{"compound": "Ti10Ga6N", "space_group": "P-31m", "system": "tin-for-titanium substitution (site 1 of 3), 1 in 20", "method": "optB88-vdW", "density of states N(E) averaged over approximately E_F ± 0.4 eV [states/eV per atom]": 0.917}
{"compound": "Ba2S", "space_group": "P4/nmm", "system": "P substituting for S, 1 in 8", "method": "WC", "density of states N(E) averaged over approximately E_F ± 0.4 eV [states/eV per atom]": 0.613}
{"compound": "La2Zn5Sn", "space_group": "P2_1/m", "system": "neutral lanthanum interstitial, 32-atom cell", "method": "OFR2", "density of states N(E) averaged over approximately E_F ± 0.4 eV [states/eV per atom]": 0.453}
{"compound": "CrHfCN", "space_group": "Pmma", "system": "2 + 2 superlattice", "method": "r²SCAN+rVV10", "density of states N(E) averaged over approximately E_F ± 0.4 eV [states/eV per atom]": 0.273, "spin polarization near the Fermi level [%]": 48.06, "largest on-site spin moment [Bohr magnetons]": 2.541, "orbital contribution to the magnetic moment of the most magnetic element [Bohr magnetons]": -0.010}
{"compound": "Nb3Pd4Si4", "space_group": "Immm", "method": "r²SCAN+SOC", "density of states N(E) averaged over approximately E_F ± 0.4 eV [states/eV per atom]": 0.533}
{"compound": "Ti2Ta2Co", "space_group": "I4/mmm", "system": "neutral titanium-on-cobalt antisite defect, 25-atom cell", "method": "BEEF-vdW", "remark": "doubtful: the average over energy may be far from the value at the Fermi level itself, and can even change the other way", "density of states N(E) averaged over approximately E_F ± 0.4 eV [states/eV per atom]": 1.157}
{"compound": "Nb2SeS", "space_group": "Cm", "system": "+1% biaxial strain in the (001) plane", "method": "AM05", "density of states N(E) averaged over approximately E_F ± 0.4 eV [states/eV per atom]": 0.655}
{"compound": "Hf2RuAl3", "space_group": "R-3m", "method": "MN15-L", "density of states N(E) averaged over approximately E_F ± 0.4 eV [states/eV per atom]": 0.708}
{"compound": "Sn3WSe8", "space_group": "R-3m", "method": "r²SCAN+rVV10", "remark": "doubtful: the average over energy may be far from the value at the Fermi level itself, and can even change the other way", "density of states N(E) averaged over approximately E_F ± 0.4 eV [states/eV per atom]": 0.415}
{"compound": "Pt2CuAl", "space_group": "P4/mmm", "system": "indium-for-copper substitution, 1 in 8", "method": "r²SCAN+D3(BJ)-ATM", "density of states N(E) averaged over approximately E_F ± 0.4 eV [states/eV per atom]": 0.211}
{"compound": "γ-TiAl", "space_group": "P4/mmm", "system": "Fe substituting for Al, 1 in 16", "method": "optPBE-vdW", "density of states N(E) averaged over approximately E_F ± 0.4 eV [states/eV per atom]": 0.896}
{"compound": "Cu", "space_group": "C2/m", "system": "substitutional iron dopant (site 1 of 2), 1 in 27", "method": "WC", "density of states N(E) averaged over approximately E_F ± 0.4 eV [states/eV per atom]": 0.376, "spin polarization near the Fermi level [%]": -28.88, "net spin magnetisation per cell [Bohr magnetons]": 2.508, "largest on-site spin moment [Bohr magnetons]": 2.464}
{"compound": "Sr8PtBi5", "space_group": "I-4", "system": "neutral strontium vacancy (9-fold site), 28-atom cell", "method": "HISS", "density of states N(E) averaged over approximately E_F ± 0.4 eV [states/eV per atom]": 0.116}
{"compound": "Mo6ScCo17", "space_group": "C2", "method": "DFT (LDA)", "density of states N(E) averaged over approximately E_F ± 0.4 eV [states/eV per atom]": 1.027}
{"compound": "ZrNiSi", "space_group": "Pnma", "method": "DFT-r2SCAN", "density of states N(E) averaged over approximately E_F ± 0.4 eV [states/eV per atom]": 0.426}
{"compound": "LuPd3Au", "space_group": "Cm", "method": "HISS", "density of states N(E) averaged over approximately E_F ± 0.4 eV [states/eV per atom]": 0.348}
{"compound": "Ca3Zn2Ga9", "space_group": "C2/m", "system": "mercury-for-gallium substitution (12-fold site), 1 in 18", "method": "DFT-PBEsol", "density of states N(E) averaged over approximately E_F ± 0.4 eV [states/eV per atom]": 0.329}
{"compound": "D019 Ti3Sn", "space_group": "P6_3/mmc", "method": "DFT-r2SCAN", "density of states N(E) averaged over approximately E_F ± 0.4 eV [states/eV per atom]": 1.104}
{"compound": "CrAu5", "space_group": "C2/m", "system": "-1% uniaxial strain along [001]", "method": "BEEF-vdW", "density of states N(E) averaged over approximately E_F ± 0.4 eV [states/eV per atom]": 0.388, "largest on-site spin moment [Bohr magnetons]": 3.688}
{"compound": "La8P3NS3", "space_group": "R-3m", "system": "+2% biaxial strain in the (10-10) plane", "method": "optB88-vdW", "density of states N(E) averaged over approximately E_F ± 0.4 eV [states/eV per atom]": 0.619}
{"compound": "half-Heusler DyNiSb", "method": "DFT-r2SCAN", "density of states N(E) averaged over approximately E_F ± 0.4 eV [states/eV per atom]": 1.442, "spin polarization near the Fermi level [%]": -92.49, "largest on-site spin moment [Bohr magnetons]": 4.809}
{"compound": "Cu6Zn6In", "space_group": "C2/m", "system": "neutral copper-on-zinc antisite defect (site 3 of 3), 26-atom cell", "method": "DFT-PBEsol", "density of states N(E) averaged over approximately E_F ± 0.4 eV [states/eV per atom]": 0.247}
{"compound": "La2Pt2Pd4B", "space_group": "I4/mmm", "system": "nickel-for-platinum substitution, 1 in 8", "method": "DFT-PBEsol", "density of states N(E) averaged over approximately E_F ± 0.4 eV [states/eV per atom]": 0.355}
{"compound": "V4InGaC2", "space_group": "P-6m2", "system": "3 + 3 superlattice", "method": "DFT-r2SCAN", "density of states N(E) averaged over approximately E_F ± 0.4 eV [states/eV per atom]": 0.608}